Q: What does derived from HSE06, and from the study of self-trapping (r²SCAN, with the carrier's self-interaction removed), with any spin-orbit correction give for Li2MgTiO4 (I-42m)?
A: The computed self-trapped electron level above the VBM (any SOC correction included in the gap) is 4.76 eV.